According to GGA-PBEsol, TiAl (titanium monoaluminide) (P4/nmm) (superlattice, 2/2 stacking) has a ρ of 3.855 g/cm^3, an avg. NN distance rNN of 2.806 Å, an a-axis lattice constant of 2.806 Å, a lattice constant c of 8.193 Å, a mean bond length at the Al site for 12-fold coordination of 2.834 Å and a mean bond length at the Ti site for 12-fold coordination of 2.838 Å. Experiment gives TiAl (P4/mmm) a density of 3.91 g/cm³. At the r²SCAN level, Sc2Rh5BeB2 (P4/mbm) shows a ρ of 8.43 g/cm^3, an energy above the convex hull of competing phases of -58 meV atom⁻¹, an E_coh per atom of 6.03 eV/atom and a total DOS at the Fermi energy of 0.40 per eV per atom. At the r²SCAN+D3 level, MgOsZnH6 (F-43m) shows a ρ of 6.83 g/cm^3 and an energy above the convex hull of competing phases of 23 meV atom⁻¹. At the r²SCAN level, CeZnSn (P-6m2) shows a ρ of 7.00 g/cm^3, an energy above the convex hull of competing phases of 26 meV atom⁻¹, an E_coh per atom of 3.55 eV/atom and a total DOS at the Fermi energy of 0.42 per eV per atom. At the r²SCAN level, CaIrSi (Pnma) shows a ρ of 8.10 g/cm^3, an E_coh per atom of 5.47 eV/atom and a total DOS at the Fermi energy of 0.42 per eV per atom. At the rev-vdW-DF2 level, IBr2Cl (Pmma) shows a ρ of 4.11 g/cm^3. According to r²SCAN, orthorhombic dicalcium silicide has a ρ of 2.18 g/cm^3 and an E_coh per atom of 3.49 eV/atom. As measured, it has a density of 2.12 g/cm³ (X-ray density). At the GGA-PBE level, Ta2MoN3 (P63/mmc) shows a ρ of 12.97 g/cm^3, an energy above the convex hull of competing phases of 29 meV atom⁻¹, an E_coh per atom of 7.28 eV/atom and a total DOS at the Fermi energy of 0.20 per eV per atom. According to r²SCAN, NiPt2Zn (P4/mmm) has a ρ of 15.67 g/cm^3, an energy above the convex hull of competing phases of 18 meV atom⁻¹, an E_coh per atom of 4.74 eV/atom and a total DOS at the Fermi energy of 0.54 per eV per atom. At the r²SCAN level, Cs2Ta4O11 (Imm2) shows a ρ of 6.59 g/cm^3 and an E_coh per atom of 6.72 eV/atom. At the r²SCAN level, MnFeAs (P-62m) shows a ρ of 7.26 g/cm^3, an energy above the convex hull of competing phases of 91 meV atom⁻¹, an E_coh per atom of 3.79 eV/atom and a total DOS at the Fermi energy of 0.40 per eV per atom. At the r²SCAN+rVV10 level, ThSe2 (thorium(IV) selenide) (Fm-3m) shows a ρ of 7.68 g/cm^3 and an E_coh per atom of 5.92 eV/atom. Measurements on ThSe2 (orthorhombic, Pnma) find a density of 8.5 g/cm³ (298 K). At the r²SCAN+rVV10 level, Tl2Hg3Se4 (P2/c) shows a ρ of 8.56 g/cm^3 and an E_coh per atom of 2.28 eV/atom. According to r²SCAN+rVV10, PdSeS (P212121) has a ρ of 5.86 g/cm^3, an energy above the convex hull of competing phases of 14 meV atom⁻¹ and an E_coh per atom of 3.73 eV/atom. According to r²SCAN, Hf2Ge (I4/mcm) has a ρ of 12.39 g/cm^3, an energy above the convex hull of competing phases of -56 meV atom⁻¹, an E_coh per atom of 6.25 eV/atom and a total DOS at the Fermi energy of 0.37 per eV per atom. According to GGA-PBEsol, C14 ZrMn2 (P63/mmc) has a ρ of 8.070 g/cm^3, an avg. NN distance rNN of 2.556 Å, an a-axis lattice constant of 4.858 Å, a lattice constant c of 8.098 Å and an average of the 16 shortest interatomic distances from the Zr site of 2.898 Å. In the lab, it shows a = 5.036 Å. According to r²SCAN, Cs2Co2O5 (Cmce) has a ρ of 4.14 g/cm^3, an energy above the convex hull of competing phases of 79 meV atom⁻¹ and an E_coh per atom of 4.11 eV/atom. At the r²SCAN+D4 level, SiNCl (Pmmn) shows a ρ of 3.07 g/cm^3 and an energy above the convex hull of competing phases of 367 meV atom⁻¹. According to r²SCAN, CrBe2 (P63/mmc) has a ρ of 4.09 g/cm^3 and an E_coh per atom of 3.96 eV/atom. In the lab, CrBe2 (P63/mmc) shows a density of 4.34 g/cm³ (X-ray density). According to r²SCAN+rVV10, Cs2Ga2I3Br3 (R3m) has a ρ of 4.00 g/cm^3, an energy above the convex hull of competing phases of 22 meV atom⁻¹ and an E_coh per atom of 2.88 eV/atom. According to r²SCAN, Hf7Al6 (R-3m) has a ρ of 9.54 g/cm^3, an energy above the convex hull of competing phases of 49 meV atom⁻¹, an E_coh per atom of 5.49 eV/atom and a total DOS at the Fermi energy of 0.43 per eV per atom. At the r²SCAN level, Li2BeTiO4 (Pc) shows a ρ of 2.89 g/cm^3, an energy above the convex hull of competing phases of 55 meV atom⁻¹ and an E_coh per atom of 5.72 eV/atom. At the r²SCAN+D4 level, Si2Se3Cl2 (Imm2) shows a ρ of 3.21 g/cm^3. At the r²SCAN level, CoFe2O4 (cobalt ferrite) (R3m) shows a ρ of 5.36 g/cm^3 and an E_coh per atom of 5.16 eV/atom. In experiments on CoFe2O4 (spinel, Fd-3m), the density is 5.29 g/cm³ (X-ray density).